We ran r2SCAN+rVV10 on C14H14MnN4O4 (#45) and found that its c-axis hole effective mass is 20 m_0. We ran r2SCAN+rVV10 on KAu3Te2 (P-3m1) and found that its in-plane (ab) hole effective mass is 0.34 m_0 and its c-axis hole effective mass is 0.75 m_0. We ran r2SCAN+rVV10 on NpCd2CsBr8 (#147) and found that its c-axis hole effective mass is 14 m_0. We ran r2SCAN+rVV10 on MgBa2AsP (#36) and found that its hole effective mass along a is 0.47 m_0, its hole effective mass along the b axis is 1.2 m_0 and its c-axis hole effective mass is 1.5 m_0.